According to PBEsol, MgHgZnSe3 [P3m1] has a stiffness matrix element C33 of 87.27 GPa, a stiffness matrix element C44 of 14.72 GPa, a Poisson's ratio (Hill) of 0.354, a speed of sound (longitudinal, polycrystalline) of 3.657 km/s, a speed of sound (shear waves, polycrystal) of 1.739 km/s and a Debye temperature from elastic wave velocities of 197.3 K.

According to r2SCAN, Li2NbVS4 [P-6m2] has a stiffness matrix element C33 of 142.3 GPa, a stiffness matrix element C44 of 50.69 GPa, a Poisson's ratio (Hill) of 0.208, a speed of sound (longitudinal, polycrystalline) of 6.571 km/s, a speed of sound (shear waves, polycrystal) of 3.988 km/s and a Debye temperature from elastic wave velocities of 528.8 K.

According to LAK, GdPdBi [F-43m] has a stiffness matrix element C33 of 112 GPa, a stiffness matrix element C44 of 36.7 GPa and a stiffness matrix element C66 of 36.7 GPa.

According to BLYP, C54 titanium disilicide [Fddd] has a stiffness matrix element C33 of 326 GPa, a stiffness matrix element C44 of 67.0 GPa and a stiffness matrix element C66 of 89.5 GPa.

According to PBEsol, chromium germanium carbide MAX phase has a stiffness matrix element C33 of 367 GPa, a stiffness matrix element C44 of 95.3 GPa and a stiffness matrix element C66 of 85.1 GPa.

At the r²SCAN+rVV10 level, LiSAF (LiSAF) shows a stiffness matrix element C33 of 107 GPa, a stiffness matrix element C44 of 47.9 GPa and a stiffness matrix element C66 of 33.2 GPa.

According to HSE06, Cs3ClBr2 [P-3m1] has a stiffness matrix element C33 of 16.26 GPa, a stiffness matrix element C44 of 8.42 GPa, a Poisson's ratio (Hill) of 0.290, a speed of sound (longitudinal, polycrystalline) of 2.346 km/s, a speed of sound (shear waves, polycrystal) of 1.276 km/s and a Debye temperature from elastic wave velocities of 117.0 K.

At the PBEsol level, CaFeC [P4/nmm] shows a stiffness matrix element C33 of 91.26 GPa, a stiffness matrix element C44 of 19.07 GPa, a Poisson's ratio (Hill) of 0.225, a speed of sound (longitudinal, polycrystalline) of 5.788 km/s, a speed of sound (shear waves, polycrystal) of 3.446 km/s and a Debye temperature from elastic wave velocities of 454.7 K.

At the r2SCAN level, La3AgN3 [P4/mmm] shows a stiffness matrix element C33 of 236.9 GPa, a stiffness matrix element C44 of 52.86 GPa, a Poisson's ratio (Hill) of 0.277, a speed of sound (longitudinal, polycrystalline) of 5.224 km/s, a speed of sound (shear waves, polycrystal) of 2.901 km/s and a Debye temperature from elastic wave velocities of 363.1 K.

At the PBE+D3 level, perovskite YTiO3 [Pnma] shows a stiffness matrix element C33 of 294 GPa, a stiffness matrix element C44 of 68.7 GPa and a stiffness matrix element C66 of 97.9 GPa.

At the PBEsol level, BaNaMg2In2 [P-3m1] shows a stiffness matrix element C33 of 37.25 GPa, a stiffness matrix element C44 of 12.91 GPa, a directionally averaged bare plasma frequency of 3.637 eV, an in-plane Drude plasma frequency of 3.938 eV, an unscreened plasma frequency along c of 2.944 eV and an orientationally averaged ρλ figure of merit of 18.75 10⁻¹⁶ Ω m².

At the LDA level, AlPSnS [P3m1] shows a stiffness matrix element C33 of 26.56 GPa, a stiffness matrix element C44 of 14.70 GPa and a Poisson's ratio (Hill) of 0.241.

According to PBEsol, Sc2N [P6_3mc] has a stiffness matrix element C33 of 193.0 GPa, a stiffness matrix element C44 of 28.06 GPa, a directionally averaged bare plasma frequency of 2.977 eV, an in-plane Drude plasma frequency of 3.293 eV, an unscreened plasma frequency along c of 2.213 eV and an orientationally averaged ρλ figure of merit of 15.07 10⁻¹⁶ Ω m².